DFT results

intermetallic Ba2PdAg3Bi4 (P-4m2) / r2SCAN+rVV10 / reflectance dip wavelength: 700 nm / minimum reflectance of the dip: 39 %
MnNi4Pt (F-43m) / r2SCAN / reflectance dip wavelength: 520 nm / minimum reflectance of the dip: 55 %
Sc2Pd9Au (P4/mmm) / r2SCAN / reflectance dip wavelength: 660 nm / minimum reflectance of the dip: 46 %
intermetallic PaOsSn (P-62m) / r2SCAN / reflectance dip wavelength: 720 nm / minimum reflectance of the dip: 49 %
Fe8Ir (I4/mmm) / r2SCAN / reflectance dip wavelength: 400 nm / minimum reflectance of the dip: 49 %
AgTi4S8 (C2/m) / r2SCAN / reflectance dip wavelength: 420 nm / minimum reflectance of the dip: 23 %
intermetallic Ba5AgAu4 (P4/mmm) / r2SCAN / reflectance dip wavelength: 390 nm / minimum reflectance of the dip: 17 %
Zr3Ta (Pmmn) / r2SCAN / reflectance dip wavelength: 540 nm / minimum reflectance of the dip: 51 %